| Crystal | Symmetry | Theory | Result |
|---|---|---|---|
| GeWO4 | P2/c | r2SCAN+rVV10 | magnetic moment 0.00 μB per formula unit |
| Cs2MnF4 | I4/mmm | LDA | magnetic moment per formula unit 0.00 μB |